Calculated properties

monoclinic Am$_{2}$O$_{2}$I [C2/m] by DFT-r2SCAN => theoretical band gap 0.00 eV
Sb2AsSe [Cm] by r2SCAN+rVV10 => theoretical band gap 0.00 eV
monoclinic MoP$_{4}$ (molybdenum tetraphosphide) [C2/m] by rSCAN => theoretical band gap 0.00 eV
orthorhombic GeF$_{2}$ (germanium difluoride) [Pnma] by r2SCAN+rVV10 => theoretical band gap 4.47 eV